Simulation summary

compound	space group	case	method	remark	result
tetragonal AlMn3Cr2	P4/mmm	-	M06-SX	-	average DOS within approximately ±0.4 eV of the Fermi level 0.197 states/eV per atom
monoclinic Ga4Pd7Ca3	C2/m	-	r2SCAN meta-GGA	-	minimum Pd–Ga interatomic distance 2.51 angstrom; minimum Ca–Ga interatomic distance 2.96 angstrom; minimum Ca–Pd interatomic distance 3.00 angstrom
CuZn2AlS4	I-42m	holes	HSE06+SOC	-	max. power factor/τ (Seebeck magnitude ≥ 100 μV/K, T = 300 K) 18 ×10¹⁰ W/(m K² s)
monoclinic lithium azide	C2/m	neutral N-site vacancy, site 4i at 0.38 0 0.26, N-rich	r2SCAN meta-GGA	-	defect formation energy (no ionic relaxation) 0.94 eV; total moment difference (final − initial) 1 μB
monoclinic IrFr3F6	C2/m	-	r2SCAN shifted to the HSE06 gap+SOC	-	absorption threshold for vertical transitions at α = 1 μm⁻¹ 5.68 eV; calculated absorption onset energy minus bandgap 2.08 eV; absorption threshold for vertical transitions at α = 10 μm⁻¹ 8.00 eV; optical absorption coefficient for vertical transitions at a wavelength of 589 nm 0.00 per μm; ideal solar cell efficiency for a 0.5 μm thick absorber with direct absorption only 0.0 %
tetragonal InCuSiTe4	I-4	-	r2SCAN+rVV10	without LO-TO splitting	ω_max(Γ) 352 cm-1
orthorhombic Ti2NdLiO6	Pmc2_1	at 600 K	r2SCAN meta-GGA	-	a-axis lattice thermal conductivity of a single 100 nm grain 2.4 W/mK; lattice thermal conductivity along the b axis within a single 100 nm grain 2.2 W/mK; lattice thermal conductivity along the c axis within a single 100 nm grain 2.2 W/mK
tetragonal Ta4GeSi7	P4mm	-	MS-PBEl	-	average DOS within approximately ±0.4 eV of the Fermi level 0.275 states/eV per atom
tetragonal Ga3Ir2Ni	P4/mmm	-	r2SCAN meta-GGA	-	real permittivity ε′ at 633 nm -2.1; imaginary permittivity ε″ at 633 nm 15
tetragonal SnScAg2	P4/mmm	-	PET-OMat-S (machine-learned potential)	-	c44 34.98 GPa; Poisson's ratio (Hill) 0.343; vL (polycrystal) 3.744 km s⁻¹; polycrystalline transverse sound velocity 1.829 km s⁻¹; Debye temperature ΘD from the average sound velocity 224.2 K
orthorhombic Ta3O7F	Cmmm	-	r2SCAN+D4	-	crystal density 8.47 g/cc; energy above the lowest-energy combination of other phases -7 meV/atom
orthorhombic ZnRh6V5	Immm	-	r2SCAN meta-GGA	-	ρλ product along the least favorable axis 45.3 ×10⁻¹⁶ Ω m²
cubic GaCo4CuSe8	F-43m	-	r2SCAN meta-GGA	-	Bader partial charge averaged over Cu sites 0.44 e; Bader partial charge averaged over Co sites 0.62 e; Bader partial charge averaged over Ga sites 1.01 e; Bader partial charge averaged over Se sites -0.49 e
BaCaP	P4/nmm	-	HSE06 hybrid DFT	-	E_f -0.85 eV per atom
L12 Ni3Ge	Pm-3m	substitutional Ga impurity at the Ge site, 1 in 8	DFT (PBEsol)	-	ΔE_sub 0.05 eV
orthorhombic GaAg5Sc6	Cmmm	-	r2SCAN meta-GGA	-	abs. cross section per particle volume (small sphere in water, 400–700 nm) 24 μm²/μm³; abs. cross section per particle volume (small sphere in water, 700–1350 nm) 10 μm²/μm³